Computed values

Crystal, Symmetry, Method, Valence-band spin splitting [meV], Valence-band spin-splitting coefficient α [eV Å], Conduction band spin-splitting energy [meV], SOC-induced spin-splitting parameter α (conduction band) [eV Å]
C14H8F16I2N2, "P-1, no. 2", r2SCAN+SOC, 0.00, 0.00, 0.00, 0.00